First-principles data

We ran LDA on R8 germanium and found that its unit cell volume (hexagonal axes, 24 atoms) is 475.4 Å³.